Calculated properties

[DFT-r2SCAN] RhPtAgO4 (Imma): constant-volume heat capacity at 50 K = 26.6 J/(mol K), constant-volume heat capacity at 100 K = 53.9 J/(mol K), constant-volume heat capacity at 200 K = 101.5 J/(mol K), constant-volume heat capacity at 298 K = 130.9 J/(mol K), constant-volume heat capacity at 600 K = 161.7 J/(mol K), constant-volume heat capacity at 1000 K = 169.4 J/(mol K)
[r²SCAN+U] BaMnS2O8 (R-3): constant-volume heat capacity at 50 K = 48 J/(mol K), constant-volume heat capacity at 100 K = 104 J/(mol K), constant-volume heat capacity at 200 K = 163 J/(mol K), constant-volume heat capacity at 298 K = 200 J/(mol K), constant-volume heat capacity at 600 K = 258 J/(mol K), constant-volume heat capacity at 1000 K = 282 J/(mol K)
[r²SCAN+rVV10] Sc5RbTe8 (C2/m): constant-volume heat capacity at 50 K = 155 J/(mol K), constant-volume heat capacity at 100 K = 260 J/(mol K), constant-volume heat capacity at 200 K = 321 J/(mol K), constant-volume heat capacity at 298 K = 336 J/(mol K), constant-volume heat capacity at 600 K = 346 J/(mol K), constant-volume heat capacity at 1000 K = 349 J/(mol K)
[r²SCAN+rVV10] AlSr3As3 (Cmce): constant-volume heat capacity at 50 K = 67.2 J/(mol K), constant-volume heat capacity at 100 K = 122.5 J/(mol K), constant-volume heat capacity at 200 K = 156.1 J/(mol K), constant-volume heat capacity at 298 K = 165.9 J/(mol K), constant-volume heat capacity at 600 K = 172.2 J/(mol K), constant-volume heat capacity at 1000 K = 173.6 J/(mol K)
[DFT-r2SCAN] Y2Co3Al9 (Cmcm): constant-volume heat capacity at 50 K = 38 J/(mol K), constant-volume heat capacity at 100 K = 144 J/(mol K), constant-volume heat capacity at 200 K = 266 J/(mol K), constant-volume heat capacity at 298 K = 307 J/(mol K), constant-volume heat capacity at 600 K = 337 J/(mol K), constant-volume heat capacity at 1000 K = 344 J/(mol K)
[r²SCAN+U] CeSiBO5 (P31): constant-volume heat capacity at 50 K = 16.8 J/(mol K), constant-volume heat capacity at 100 K = 47.2 J/(mol K), constant-volume heat capacity at 200 K = 92.0 J/(mol K), constant-volume heat capacity at 298 K = 123.2 J/(mol K), constant-volume heat capacity at 600 K = 169.6 J/(mol K), constant-volume heat capacity at 1000 K = 187.2 J/(mol K)
[DFT-r2SCAN] Ga4SrS7 (Pmn2_1): constant-volume heat capacity at 50 K = 78 J/(mol K), constant-volume heat capacity at 100 K = 156 J/(mol K), constant-volume heat capacity at 200 K = 239 J/(mol K), constant-volume heat capacity at 298 K = 268 J/(mol K), constant-volume heat capacity at 600 K = 290 J/(mol K), constant-volume heat capacity at 1000 K = 296 J/(mol K)
[DFT-r2SCAN] LaP5O14 (P2_1/c): constant-volume heat capacity at 50 K = 60 J/(mol K), constant-volume heat capacity at 100 K = 134 J/(mol K), constant-volume heat capacity at 200 K = 240 J/(mol K), constant-volume heat capacity at 298 K = 310 J/(mol K), constant-volume heat capacity at 600 K = 418 J/(mol K), constant-volume heat capacity at 1000 K = 464 J/(mol K)
[DFT-r2SCAN] Ga-I: constant-volume heat capacity at 50 K = 10.2 J/(mol K), constant-volume heat capacity at 100 K = 18.3 J/(mol K), constant-volume heat capacity at 200 K = 22.9 J/(mol K), constant-volume heat capacity at 298 K = 24.0 J/(mol K), constant-volume heat capacity at 600 K = 24.7 J/(mol K), constant-volume heat capacity at 1000 K = 24.9 J/(mol K) [experiment: heat capacity 26.15 J/(mol K) (α-Ga, 298 K)]
[DFT-r2SCAN] Cr5KS8 (C2/m): constant-volume heat capacity at 50 K = 53 J/(mol K), constant-volume heat capacity at 100 K = 153 J/(mol K), constant-volume heat capacity at 200 K = 269 J/(mol K), constant-volume heat capacity at 298 K = 309 J/(mol K), constant-volume heat capacity at 600 K = 339 J/(mol K), constant-volume heat capacity at 1000 K = 346 J/(mol K)
[DFT-r2SCAN] Cr2PrSi2C (P4/mmm): constant-volume heat capacity at 50 K = 16.8 J/(mol K), constant-volume heat capacity at 100 K = 56.4 J/(mol K), constant-volume heat capacity at 200 K = 106.2 J/(mol K), constant-volume heat capacity at 298 K = 126.0 J/(mol K), constant-volume heat capacity at 600 K = 142.8 J/(mol K), constant-volume heat capacity at 1000 K = 147.0 J/(mol K)
[DFT-r2SCAN] Bi2GeO5 (Cmc2_1): constant-volume heat capacity at 50 K = 42.4 J/(mol K), constant-volume heat capacity at 100 K = 83.2 J/(mol K), constant-volume heat capacity at 200 K = 133.6 J/(mol K), constant-volume heat capacity at 298 K = 159.2 J/(mol K), constant-volume heat capacity at 600 K = 186.4 J/(mol K), constant-volume heat capacity at 1000 K = 194.4 J/(mol K)
[DFT-r2SCAN] GaCoGe (P4/nmm): constant-volume heat capacity at 50 K = 16.2 J/(mol K), constant-volume heat capacity at 100 K = 44.4 J/(mol K), constant-volume heat capacity at 200 K = 64.8 J/(mol K), constant-volume heat capacity at 298 K = 69.9 J/(mol K), constant-volume heat capacity at 600 K = 73.5 J/(mol K), constant-volume heat capacity at 1000 K = 74.4 J/(mol K)
[DFT-r2SCAN] Na2Si2S5 (Cmcm): constant-volume heat capacity at 50 K = 58.5 J/(mol K), constant-volume heat capacity at 100 K = 113.4 J/(mol K), constant-volume heat capacity at 200 K = 168.3 J/(mol K), constant-volume heat capacity at 298 K = 192.6 J/(mol K), constant-volume heat capacity at 600 K = 215.1 J/(mol K), constant-volume heat capacity at 1000 K = 220.5 J/(mol K)
[DFT-r2SCAN] ScCrN2 (R-3m): constant-volume heat capacity at 50 K = 2.8 J/(mol K), constant-volume heat capacity at 100 K = 18.8 J/(mol K), constant-volume heat capacity at 200 K = 52.4 J/(mol K), constant-volume heat capacity at 298 K = 71.6 J/(mol K), constant-volume heat capacity at 600 K = 91.2 J/(mol K), constant-volume heat capacity at 1000 K = 96.4 J/(mol K)
[r²SCAN+rVV10] NbMn2Se6 (C2/m): constant-volume heat capacity at 50 K = 76.5 J/(mol K), constant-volume heat capacity at 100 K = 152.1 J/(mol K), constant-volume heat capacity at 200 K = 200.7 J/(mol K), constant-volume heat capacity at 298 K = 213.3 J/(mol K), constant-volume heat capacity at 600 K = 221.4 J/(mol K), constant-volume heat capacity at 1000 K = 223.2 J/(mol K)